Computed values

InSiAsO6 in P312, temperature: 300 by r²SCAN -> κph ∥ c (300 K, BTE, r2SCAN) 17.69 W m-1 K-1
MgGeTeO6 in P42nm, temperature: 300 by r²SCAN -> κph ∥ c (300 K, BTE, r2SCAN) 26.14 W m-1 K-1
CsBaBi in Pnma, temperature: 300 by r²SCAN -> κph ∥ c (300 K, BTE, r2SCAN) 0.64 W m-1 K-1
K3V5O14 in P-1, temperature: 300 by r2SCAN+rVV10 -> κph ∥ c (300 K, BTE, r2SCAN) 0.79 W m-1 K-1